Calculated properties

Crystal & Space group & System & Theory & Remark & Effective mass of electrons [mₑ] & lab value \\
\hline
Zn$_2$PBr & I-42d & - & hybrid DFT (HSE06) & - & 0.18 & - \\
C$_{15}$H$_{20}$ClNO$_3$ & P-1 & - & r2SCAN+rVV10 & - & 8.90 & - \\
RbKAu4P2 & I-4 & - & DFT (PBEsol) & - & 0.10 & - \\
CTe$_2$ & P4$_2$/mnm & - & rVV10 & - & 0.55 & - \\
Ca$_3$ZnPu$_2$N$_6$ & C2/m & - & DFT (r2SCAN) & - & 7.90 & - \\
DyNbO$_4$ & I4$_1$/a & - & HSE06 with spin-orbit coupling where it matters, over all directions & without spin-orbit coupling & 2.94 & - \\
ZrNbO$_4$F & P222$_1$ & - & DFT (PBEsol) & doubtful & 1.70 & - \\
Cd2AsCl & I-42d & - & DFT (PBEsol) & - & 0.08 & - \\
Cd$_2$Mg$_4$S$_5$Se & P3m1 & - & hybrid DFT (HSE06) & - & 0.26 & - \\
Ra$_3$NpO$_6$ & C2/m & - & DFT (r2SCAN) & - & 39.00 & - \\
CaCe$_2$Se$_2$F$_4$ & I4/mmm & - & DFT (r2SCAN) & - & 0.81 & - \\
CaCd$_2$Br$_6$ & C2/m & - & r2SCAN+rVV10 & - & 0.36 & - \\
CuMnInTe$_3$ & Cm & - & r2SCAN+rVV10 & - & 0.48 & - \\
MgCdZn2O4 & R3m & +2% biaxial strain in the (11-20) plane & DFT (LDA) & - & 0.15 & - \\
Na$_2$CuAsS$_4$ & I-4 & - & DFT (r2SCAN) & - & 2.00 & - \\
γ-Si$_3$N$_4$ & Fd-3m & -0.8% uniaxial strain along [110] & DFT (PBEsol) & doubtful: the differences between the cells may be largely numerical noise or rounding & 0.38 & Si3N4 (amorphous): electron mass 0.5 m_e (film, approximate value) \\